Within r2SCAN, the sodium lanthanum telluride NaLaTe2 in R-3m, No. 166 is found to have a unit cell volume (hexagonal axes) of 419.0 Å³ and a number of formula units Z of 3. Within CHGNet 0.3.0 (machine-learned potential), the yttrium iron germanide YFe2Ge2 in I4/mmm, No. 139 is found to have a conventional cell volume of 162.5 Å³, a number of atoms in the cell of 10 and a volume per atom of 16.25 Å³. Within r2SCAN, the zirconium ruthenium telluride ZrRuTe2 in Pmna, No. 53 is found to have a volume of the conventional unit cell of 421.4 Å³, a number of atoms in the cell of 16 and a volume per atom of 26.34 Å³. Within HSE06+D3(BJ), silicon(IV) oxide in P-3m1, No. 164 is found to have a cell volume (3 atoms) of 27.32 Å³. Within HSE06, BiOI in P4/nmm is found to have a unit cell volume of 159.5 Å³ and a number of formula units Z of 2. the copper magnesium aluminum selenide CuMg2AlSe4 in I-42m, No. 121 was studied in HSE06, where its unit cell volume equals 386.1 Å³ and its number of formula units Z equals 2. Within rSCAN, L12 LuGa3 is found to have a cell volume (Z = 1) of 72.01 Å³. the barium strontium manganese oxide BaSrMn2O6 in Fm-3m, No. 225 was studied in r²SCAN+U, where its volume of the conventional unit cell equals 459.2 Å³ and its number of formula units Z equals 4. LiAuCu in Imma was studied in PBE, where its unit cell volume (Z = 4) equals 199.5 Å³. Within PET-MAD-S 1.6 (machine-learned potential), molybdenum in Im-3m, No. 229 is found to have a unit cell volume of 31.62 Å³ and a number of atoms in the cell of 2. CoFe intermetallic in Cmmm, No. 65 was studied in PBE, where its cell volume V (4 atoms) equals 45.72 Å³. Within GFN1-xTB (tight binding), Si3GeC4 in P3m1, No. 156 is found to have a volume of the unit cell of 92.28 Å³, a number of formula units Z of 1 and a volume per atom of 11.53 Å³. Within r2SCAN, the titanium beryllium silicide TiBeSi2 in P4/nmm, No. 129 is found to have a volume of the conventional unit cell (8 atoms) of 101.3 Å³. Within LDA, the tin germanide Sn5Ge3 in P-43m, No. 215 is found to have a unit cell volume of 232.8 Å³ and a number of formula units Z of 1. lithium aluminum tetrafluoride in Cccm, No. 66 was studied in r²SCAN+rVV10, where its cell volume (Z = 4) equals 282.0 Å³. LaTi2Zn intermetallic in P4mm, No. 99 was studied in PBEsol, where its cell volume (Z = 1) equals 79.49 Å³.